Simulation summary

At the r²SCAN+SOC level, IrPt3 (P4/mmm) shows a unit cell volume (Z = 1) of 60.17 Å³.

At the DFT-r2SCAN level, hexagonal close-packed platinum shows a unit cell volume (2 atoms) of 30.91 Å³ and a volume per atom of 15.46 Å³.

At the PET-OMAD-S (machine-learned potential) level, TaNbW2Si4C8 (Cm) shows a unit cell volume (32 atoms) of 377.8 Å³.

According to SCAN+rVV10, HfTeH2 (R-3m) has a unit cell volume (hexagonal axes) of 346.4 Å³, a number of formula units Z of 6 and a volume per atom of 14.43 Å³.